Calculated properties

Ag3Sn (Fm-3m), (111) surface, ending in Sn over Ag and, on the other side, ending in Ag over Ag and Ag | r2SCAN meta-GGA | mean surface energy 0.90 J/m² | mean tensile surface stress averaged over directions 1.7 N/m